Calculated properties

crystal & symmetry & method & unit-cell volume [Å³] & number of atoms in the cell \\
\hline
ordered Cd0.25Hg0.25Zn0.5Te & Cm, No. 8 & DFT (PBE) & 526.6 & 16 \\
Ni4Mn3Fe & I4/mmm, No. 139 & DFT (PBEsol) & 184.2 & 16 \\